DFT results

Within r2SCAN, PaRuSn (space group Pnma, No. 62) is found to have a B of 96 GPa, a shear modulus of 34 GPa and an elastic modulus (E) of 91 GPa. Within r2SCAN, Cs₂TlIrBr₆ (space group Fm3̄m, No. 225) is found to have a B of 21 GPa, a shear modulus of 9 GPa and an elastic modulus (E) of 24 GPa.